| Crystal | Space group | Case | Functional | Plasma energy in r2SCAN, with any correction for spin-orbit coupling [eV] |
|---|---|---|---|---|
| Pt4TeSe3 | R3m, No. 160 | spin-orbit: if heavy | the bands' velocities (r2SCAN, with PBEsol's spin-orbit correction) | 4.81 |
| Lu2Th3Sn3B | P63/mcm | spin-orbit: if heavy | the bands' velocities (r2SCAN, with PBEsol's spin-orbit correction) | 1.98 |
| HfCuSi2 | P4/nmm, No. 129 | - | the bands' velocities (r2SCAN, with PBEsol's spin-orbit correction) | 4.48 |